Simulation summary

formula & space group & theory & remark & result \\
\hline
ZrAu2AsP & Pm, No. 6 & r2SCAN+rVV10 & - & volume of the unit cell (80 atoms) 1554 Å³ \\
BST50 & I4mm, No. 107 & MACE-MPA-0 (machine-learned potential) & - & volume of the unit cell (20 atoms) 257.5 Å³; volume per atom 12.88 Å³ \\
WMo3Se8 & P-6m2 & r2SCAN+D3(BJ) & - & volume of the unit cell 245.8 Å³; number of atoms in the cell 12 \\
Ag4CuZn5 & P4/mmm & PET-MAD-S 1.6 (machine-learned potential) & - & volume of the unit cell (Z = 1) 149.2 Å³ \\
rock-salt potassium chloride & Fm-3m, No. 225 & rev-vdW-DF2 & - & volume of the unit cell (Z = 4) 245.4 Å³; volume per atom 30.68 Å³ \\
OsIn2 & Fddd & DFT (PBEsol) & - & volume of the unit cell (24 atoms) 430.2 Å³ \\
Cs4Te3Se & Pm, No. 6 & DFT (PBEsol) & - & volume of the unit cell 331.0 Å³; number of formula units Z 1 \\
CrPd5Cu4 & P4/mmm, No. 123 & r2SCAN meta-GGA & - & volume of the unit cell (Z = 1) 135.2 Å³ \\
Au & Fm-3m & RPBE & - & volume of the unit cell 73.81 Å³; number of atoms in the cell 4 \\
GeSi2O6 & C222, No. 21 & DFT (PBEsol) & - & volume of the unit cell (18 atoms) 267.6 Å³ \\
full-Heusler Rh2NiSn & - & r2SCAN meta-GGA & - & volume of the unit cell (Z = 4) 231.4 Å³ \\
ErBiCl6 & C2 & HSE06+D3 & - & volume of the unit cell (16 atoms) 470.7 Å³; volume per atom 29.42 Å³ \\
Ti4CoNi & Cmmm, No. 65 & DFT (PBEsol) & doubtful: it relaxed to a cell whose proportions differ from the given one's by over 8% & volume of the unit cell (12 atoms) 167.0 Å³; volume per atom 13.92 Å³ \\
Fe2BiO & I41/amd, No. 141 & r2SCAN meta-GGA & - & volume of the unit cell (16 atoms) 283.7 Å³ \\
TaMo & Cmmm, No. 65 & SevenNet-l3i5 (machine-learned potential) & - & volume of the unit cell (4 atoms) 68.01 Å³ \\
InGaAl2Sb3As & Pm, No. 6 & PET-OMat-S (machine-learned potential) & - & volume of the unit cell 239.9 Å³; number of formula units Z 1 \\
BePbPSb & Cc, No. 9 & r2SCAN meta-GGA & - & volume of the unit cell 396.3 Å³; number of atoms in the cell 16 \\
Fe3V2WO12 & Cc, No. 9 & r2SCAN+U & - & volume of the unit cell 759.6 Å³; number of formula units Z 4 \\
Hg3Mg2Zn2Se7 & P1, No. 1 & DFT (PBEsol) & - & volume of the unit cell 364.4 Å³; number of atoms in the cell 14 \\
AgBi2F12 & P-1, No. 2 & r2SCAN+D4 & - & volume of the unit cell (Z = 1) 219.5 Å³ \\
Tm4LuOsTe4 & P-1, No. 2 & r2SCAN+rVV10 & - & volume of the unit cell 552.8 Å³; number of formula units Z 2; volume per atom 27.64 Å³ \\
YZrPtPd & F-43m & HSE06 hybrid DFT & - & volume of the unit cell (16 atoms) 317.6 Å³ \\
Ta3Mo & Fm-3m & r2SCAN meta-GGA & - & volume of the unit cell 276.8 Å³; number of atoms in the cell 16 \\
V3MoO4(PO4)4 & P2, No. 3 & r2SCAN+rVV10 & - & volume of the unit cell 310.0 Å³; number of atoms in the cell 28 \\